Compound  Symmetry  Method  Unscreened Drude plasma energy [eV]  Lowest of the three principal unscreened plasma energies [eV]  First (lowest) plasmon energy [eV]  Q_LSP (−ε′/ε″) at 633 nm  αs (opaque sample) [%]  T_lum (film thickness 10 nm) [%]
NiPtCuSn  Pmmm  r2SCAN  6.03  4.66  15.70  0.13  39  24